First-principles data

We ran r2SCAN+U on TlCoPO4 (P21) and found that its shear modulus G is 15 GPa and its Young's modulus of elasticity is 41 GPa.
We ran r2SCAN+rVV10 on CuAu-type CuInSe2 (absolute temperature 300 K) and found that its lattice thermal conductivity κ_L in the a direction is 8.3 W/m-K, its κ_L along b is 8.3 W/m-K and its LTC along the c-axis is 6.9 W/m-K. As measured, CuInSe2 (I-42d) has a thermal conductivity of 3.7 W/(m K) (298 K) and a thermal conductivity of 0.086 W/(cm K) (273 K).
We ran HSE06+SOC on In0.1875Al0.8125As0.6875P0.3125/Al0.25Ga0.75As0.625P0.375 on GaAs(001) and found that its conduction band offset of Al0.25Ga0.75As0.625P0.375 with respect to In0.1875Al0.8125As0.6875P0.3125 is 0.200 eV, its valence band offset of In0.1875Al0.8125As0.6875P0.3125 with respect to Al0.25Ga0.75As0.625P0.375 is -0.328 eV, its theoretical band gap E_g of In0.1875Al0.8125As0.6875P0.3125 is 1.976 eV and its theoretical band gap E_g of Al0.25Ga0.75As0.625P0.375 is 1.847 eV.
We ran r²SCAN on Ti4Mn3Ru (P4/mmm) and found that its average Bader volume of Ti is 10.2 Å3, its average Bader volume of Mn is 17.0 Å3 and its average Bader volume of Ru is 20.0 Å3.